DFT results

We ran r2SCAN on ordered Mg7Hf0.5Zr0.5 in No. 6 (remark: metallic, and in good metals electrons carry most of the heat) and found that its B/G is 1.80, its compressional wave velocity is 5.35 km/s, its transverse elastic wave velocity vt is 3.02 km/s, its mean sound speed is 3.36 km/s, its Debye characteristic temperature is 355 K and its minimum lattice thermal conductivity is 0.80 W/(m K).
When the Sc-Rh-In compound ScRhIn in No. 189 is calculated with r2SCAN (remark: metallic, and in good metals electrons carry most of the heat), the B/G is 3.47, the compressional wave velocity is 4.58 km/s, the transverse elastic wave velocity vt is 2.09 km/s, the mean sound speed is 2.35 km/s, the Debye characteristic temperature is 265 K and the minimum lattice thermal conductivity is 0.69 W/(m K).
We ran r2SCAN on CuSbSe in No. 62 and found that its B/G is 2.36, its compressional wave velocity is 3.92 km/s, its transverse elastic wave velocity vt is 2.04 km/s, its mean sound speed is 2.29 km/s, its Debye characteristic temperature is 233 K and its minimum lattice thermal conductivity is 0.52 W/(m K).
When KSmS2 (potassium samarium sulfide) in No. 166 is calculated with r2SCAN+rVV10, the B/G is 1.55, the compressional wave velocity is 4.72 km/s, the transverse elastic wave velocity vt is 2.78 km/s, the mean sound speed is 3.08 km/s, the Debye characteristic temperature is 307 K and the minimum lattice thermal conductivity is 0.64 W/(m K).
We ran r2SCAN on VSbS2 in C2/c (remark: metallic, and in good metals electrons carry most of the heat) and found that its B/G is 3.56, its compressional wave velocity is 4.51 km/s, its transverse elastic wave velocity vt is 2.04 km/s, its mean sound speed is 2.30 km/s, its Debye characteristic temperature is 249 K and its minimum lattice thermal conductivity is 0.63 W/(m K).
When SrFeRhO6 in P312 is calculated with r2SCAN+U, the B/G is 2.35, the compressional wave velocity is 5.77 km/s, the transverse elastic wave velocity vt is 3.01 km/s, the mean sound speed is 3.37 km/s, the Debye characteristic temperature is 425 K and the minimum lattice thermal conductivity is 1.2 W/(m K).
When InGaSb2 in I-42d is calculated with r2SCAN+rVV10, the B/G is 1.81, the compressional wave velocity is 3.94 km/s, the transverse elastic wave velocity vt is 2.22 km/s, the mean sound speed is 2.47 km/s, the Debye characteristic temperature is 233 K and the minimum lattice thermal conductivity is 0.47 W/(m K).